Simulation summary

When NbLiO3 (R3c) is measured, the formation enthalpy is -1365.2 kJ/mol, or -2.8299 eV/atom (hexagonal, 298 K).
Task: estimate the PBE0 result for ferroelectric NbLiO3 (space group No. 161).
Answer: formation energy -2.68 eV per atom

Q: What does DFT (r2SCAN) give for rock-salt PbPo?
A: The electronic permittivity is 35.01.

Task: estimate the DFT (LDA) result for rock-salt CsF (space group No. 225) (at 6 GPa).
Answer: hole mass (harmonic mean over directions) 1.311 m_e

Task: estimate the DFT (r2SCAN) result for K7NaSc8Cl16F16 (space group Fmm2).
Answer: density 2.39 g/cm³, energy above competing phases 11 meV/atom and cohesive energy 4.74 eV/atom

Experiment gives NpSi2 (I41/amd) a density of 9.027 g/cm³ (X-ray).
Q: What does DFT (r2SCAN) give for NpSi2 (space group I41/amd)?
A: The density is 8.55 g/cm³, the energy above competing phases is -150 meV/atom, the cohesive energy is 5.11 eV/atom and the states at Fermi level is 0.69 per eV per atom.

Task: estimate the r²SCAN+rVV10 result for K3SiTe3 (space group C2/m).
Answer: formation energy -0.97 eV per atom

Q: What does HSEsol give for NbS3-I?
A: The volume is 19.2 Å³ per atom.

In the lab, PtS (P42/mmc) shows an optical gap of 0.8 eV (tetragonal, B17, polycrystal).
Q: What does hybrid DFT (HSE06) give for cooperite (PtS)?
A: The calculated band gap is 1.66 eV.

Task: estimate the r²SCAN+U result for CoSiF8 (space group C2/m).
Answer: magnetic moment 0.00 μB per atom

Task: estimate the isotropic Eliashberg theory in PBEsol result for A15 SnMo3.
Answer: superconducting temperature by isotropic Eliashberg theory 0.8 K

Q: What does DFT (r2SCAN) give for Rh2Mg3Ba (space group No. 129)?
A: The volume is 25.8 Å³ per atom.

Task: estimate the DFT-PBE result for MoWCSi (space group No. 156).
Answer: density of states within about 0.2 eV of the Fermi level 0.351 states/eV per atom and mean Fermi velocity 4.286 10⁵ m/s

Q: What does DFT (r2SCAN) give for TaNa3Cs2O5 (space group No. 15)?
A: The volume is 17.0 Å³ per atom.

Task: estimate the DFT (r2SCAN) result for AgAlTe2 (space group I-42d).
Answer: formation energy -0.44 eV per atom

Task: estimate the r²SCAN+rVV10 result for Os3Hf2ScSi3 (space group No. 38).
Answer: magnetic moment 0.00 μB per atom

Experiment gives unstrained BP (zincblende, F-43m) an electron mass of 0.67 m_e (300 K).
Task: estimate the SCAN result for wurtzite BP (space group P63mc) (+2.4% biaxial strain in the (11-20) plane, other dimensions held) (remark: doubtful).
Answer: electron effective mass 0.35 electron masses

Task: estimate the DFT (r2SCAN) result for BaRa2I3F3 (space group No. 59).
Answer: formation energy -3.16 eV per atom

Q: What does r²SCAN+rVV10 give for Li3TlCl6 (space group P-31c) (remark: without LO-TO splitting)?
A: The highest zone-center phonon is 308 cm⁻¹.

Measurements on ThC (Fm-3m) find a density of 10.65 g/cm³ (fcc) and a cohesive energy of 1435 kJ/mol (heats of formation).
Q: What does DFT (r2SCAN) give for NaCl-type ThC?
A: The density is 10.51 g/cm³, the energy above competing phases is -2 meV/atom, the cohesive energy is 7.19 eV/atom and the states at Fermi level is 0.40 per eV per atom.

Q: What does r²SCAN+rVV10 give for BeSbF5 (space group P-3m1)?
A: The density is 3.40 g/cm³, the energy above competing phases is 140 meV/atom and the cohesive energy is 4.39 eV/atom.

Task: estimate the PBE+D3(BJ) result for a 2D form of PtS2 (two layers, parallel, S over Pt).
Answer: binding energy of the two layers 0.412 J/m²

In the lab, Bi2O3 (P21/c) shows a static permittivity of 40.
Q: What does r²SCAN+rVV10 give for HP-Bi2O3 (space group No. 159)?
A: The static dielectric constant is 44.1.

Q: What does r²SCAN+U give for Ni2LiF6 (space group No. 149)?
A: The formation energy is -2.27 eV per atom.

Task: estimate the r²SCAN+rVV10 result for TaTl3S4 (space group No. 217).
Answer: formation energy -0.79 eV per atom